MS2 gives tetragonal TiGeO4 (space group P-4m2) a cell volume V of 58.70 Å³ and a number of atoms in the cell of 6.